Simulation summary

Within PBEsol, tetragonal yttrium manganese zinc carbide (Y$_2$MnZnC) [P4/mmm, no. 123] (remark: other calculations of this phase find no net moment) is found to have a magnetic moment of 0.86 μB/formula unit.
ThP [Fm-3m] was studied in r2SCAN+rVV10, where its total magnetic moment equals 0.00 μB per formula unit.
RbCuBr2 [P42/m] was studied in r2SCAN+rVV10, where its magnetic moment equals 0.00 μB per formula unit.
Within r²SCAN, La2IrGa [P21/m] is found to have a magnetic moment of 0.00 μB per formula unit.
Within rev-vdW-DF2+U+SOC, trigonal MnNiSe$_2$O$_8$ [P$\bar{3}$m1, no. 164] (remark: not the ground state) is found to have a total magnetic moment per formula unit of 6.99 μB.
Within r2SCAN+U, ε-iron(III) oxide-hydroxide is found to have a total spin moment of 0.00 μB per formula unit.
Within r²SCAN, ScRuZn [Cmcm] is found to have a net magnetic moment of 0.2 μB per formula unit.
cubic silver osmium calcium oxide (AgOsCa$_2$O$_6$) [Fm$\bar{3}$m, no. 225] was studied in WC (remark: another spin order may be lower), where its magnetic moment equals 1.24 μB/formula unit.
Within r²SCAN, hexagonal copper zinc silicide (Cu$_6$ZnSi) [P$\bar{6}$m2, no. 187] is found to have a magnetic moment of 0.00 μB/formula unit.
Within HSE06, orthorhombic monostrontium ruthenate [Imma, no. 74] is found to have a net moment per formula unit of 2.0 μB.
Within SCAN+rVV10, triclinic AuO$_2$F$_6$ [P$\bar{1}$, no. 2] is found to have a magnetic moment of 1.00 μB per formula unit.
Within r²SCAN, trigonal Re$_3$CO [P$\bar{3}$m1, no. 164] is found to have a magnetic moment of 0.00 μB per formula unit.
orthorhombic Y$_3$Ge$_4$Br [Pmmn, no. 59] was studied in r2SCAN+rVV10 (remark: the magnetic order is undecided), where its net moment equals 0.23 μB/formula unit.
Within r2SCAN+rVV10, beta-silver gallate is found to have a total magnetic moment of 0.00 μB/formula unit.
monoclinic calcium iron iridium oxide (Ca$_2$FeIrO$_6$) [P2$_1$/c, no. 14] was studied in r²SCAN, where its magnetic moment equals 0.00 μB/formula unit.
hexagonal hafnium zirconium vanadium nitride (Hf$_2$Zr$_3$VN$_6$) [P$\bar{6}$2m, no. 189] was studied in r²SCAN (remark: another spin order may be lower), where its magnetic moment equals 0.89 μB/formula unit.
cubic copper indium oxide (Cu$_6$InO$_8$) [Fm$\bar{3}$m, no. 225] was studied in r²SCAN, where its total magnetic moment equals 0.90 μB per formula unit.
Within r2SCAN+SOC, tetragonal Mn-Al-Zn compound Mn$_2$AlZn [P4/mmm, no. 123] (remark: other calculations of this phase find no net moment) is found to have a magnetic moment of 6.18 μB per formula unit.
Y3Bi5O8I8 [Cmm2] was studied in r2SCAN+rVV10, where its total magnetic moment per formula unit equals 0.00 μB.
Within r²SCAN, orthorhombic lithium europium germanide (LiEuGe$_2$) [Pnma, no. 62] is found to have a total spin moment of 0.00 μB/formula unit.
Within r2SCAN+rVV10, monoclinic nickel manganese iron selenide (NiMnFeSe$_3$) [P2$_1$/m, no. 11] is found to have a magnetic moment per formula unit of 0.00 μB.
Hf3Pd5In [P4/nmm] was studied in r²SCAN, where its total magnetic moment equals 0.00 μB/formula unit.
rhombohedral gallium aluminum oxide (GaAl$_3$O$_6$) [R3, no. 146] was studied in PBE, where its net moment equals 0.00 μB/formula unit.
tetragonal PuSnAsP [P4/nmm, no. 129] was studied in PBE, where its magnetic moment equals 4.97 μB/formula unit.